Calculations on the calcium tin oxide CaSn2O4 (space group Imma) with r2SCAN yield a magnetic moment of 0.00 μB per formula unit.
With PBEsol+SOC, we obtain for the U-Ir-Sn compound U2Ir2Sn (space group P4/mbm) (remark: doubtful; other calculations of this phase find no net moment) a net magnetic moment per formula unit of 1.23 μB.
Calculations on Y2UC3 (space group C2/m) with HSE06 yield a total spin moment of 0.00 μB/formula unit.
With r2SCAN, we obtain for the Co-Ni-Pt compound Co2Ni8Pt5 (space group C2/m) a magnetic moment of 12.04 μB per formula unit.